Calculated properties

Crystal & Space group & Functional & Cohesive energy E$_{coh}$ from diffusion quantum Monte Carlo [eV per atom] \\
\hline
NaSrAs & No. 189 & diffusion Monte Carlo on cohesion (with LDA's fixed nodes) & 2.94 \\
Ba$_{5}$SrO$_{6}$ & No. 12 & diffusion Monte Carlo on cohesion (with LDA's fixed nodes) & 5.12 \\